When H$_{3}$OBr in R3m is calculated with r²SCAN+D3(BJ), the volume of the unit cell (hexagonal axes) is 194.1 Å³ and the number of atoms in the cell is 15.
We ran revPBE+D3(BJ) on CuGaS$_{2}$ in R3m and found that its unit cell volume (hexagonal axes) is 201.9 Å³ and its number of formula units Z is 3.